{"compound": "SnSr₂K₄As₄", "space_group": "P6₃cm, hexagonal", "method": "r²SCAN+rVV10", "volume of the unit cell [Å³]": 2150, "number of formula units Z": 6}
{"compound": "InRhLi₂", "space_group": "F-43m, cubic", "method": "DFT-LDA", "volume of the unit cell (Z = 4) [Å³]": 231.8}
{"compound": "TiC", "space_group": "P63mc", "method": "DFT-LDA", "volume of the unit cell [Å³]": 90.03, "number of formula units Z": 4, "volume per atom [Å³]": 11.25}
{"compound": "InSc₃YN₅", "space_group": "I4mm, tetragonal", "method": "PET-OMat-S+D3(BJ) (machine-learned potential)", "volume of the unit cell (20 atoms) [Å³]": 244.4}